DFT results

Task: estimate the DFT-r2SCAN result for NiCu (No. 129) (remark: metallic, and in good metals electrons carry most of the heat).
Answer: electronic thermal conductivity by Wiedemann Franz at 300 K (PBEsol) 240 W/(m K), bulk over shear modulus 2.42, longitudinal sound speed 5.62 km/s, transverse sound speed 2.90 km/s, mean sound speed 3.25 km/s, Debye temperature 435 K and minimum lattice thermal conductivity 1.3 W/(m K)